DFT results

calcium fluoride (CaF2) in Fm-3m was studied in a learned potential, quasi-harmonic to first order, on a structure that the potential relaxed and DFT didn't, where its coefficient of linear thermal expansion parallel to c at 300 K (machine learning force field) equals 17.7 10⁻⁶/K. Experiment gives it a linear thermal expansion coefficient of 18.9 10⁻⁶/K (fluorite).

B4 MgSe was studied in PBE, where its volume per atom equals 27.5 Å^3/atom.

aluminum arsenide (AlAs) was studied in PBEsol, where its conduction-band effective mass equals 0.31 m₀. Experimentally, it has an electron mass of 0.35 m_e (density-of-states, approximate).

Within PET-OMAD-S (machine-learned potential), alpha-CsCl in Pm-3m (at 6 GPa) is found to have a longitudinal wave velocity of the polycrystalline aggregate of 3.898 km s⁻¹, a speed of sound (shear waves, polycrystal) of 2.127 km s⁻¹ and a Debye temperature (elastic) of 233.9 K. In the lab, CsCl (CsCl type, Pm-3m) at ambient pressure shows a longitudinal speed of sound of 2.82 km/s (286 K, Hill average from single-crystal constants, ultrasonic pulse) and a transverse speed of sound of 1.576 km/s (293 K, Hill average from single-crystal constants, ultrasonic pulse). In the lab, CsCl (Pm-3m) at ambient pressure shows a Debye temperature of 166 K.

Ta2HSe4 in R3m was studied in r2SCAN, where its mass per unit volume equals 7.93 g cm⁻³, its cohesive energy per atom equals 4.94 eV per atom and its electronic density of states at the Fermi level N(E_F) equals 0.203 per eV per atom.

Within r2SCAN, TaO(AsO4) in Pnma is found to have a mass per unit volume of 5.81 g cm⁻³, a ΔE vs. competing phases of -49 meV per atom and a cohesive energy per atom of 5.79 eV per atom.

3C-SiC (+1.2% uniaxial strain along [110]) was studied in HSE06@PBE, where its theoretical electronic band gap equals 2.16 eV. Experimentally, unstrained SiC (β (cubic, 3C), F-43m) has a band gap of 2.3 eV.

Within r²SCAN+rVV10, thallium hafnium telluride (TlHf2Te4) in P-3m1 is found to have a mass per unit volume of 8.36 g cm⁻³, a ΔE vs. competing phases of 7 meV per atom, a cohesive energy per atom of 4.51 eV per atom and an electronic density of states at the Fermi level N(E_F) of 0.42 per eV per atom.